Q: What does DFT (r2SCAN) give for tetragonal Cs₂PtF₅ [P4/mmm] (same cell size and shape as Fr₂PtF₅)?
A: The index of refraction at 193 nm is 1.724 and the k at 193 nm is 0.125.